Simulation summary

Calculations on orthorhombic intermetallic CaAg₃Au₂ [Imm2] with TPSS (remark: doubtful: it includes the strain energy of another functional's geometry) yield an energy of mixing from CaAu5 and CaAg5 in the F-43m structure of -43.50 meV/atom.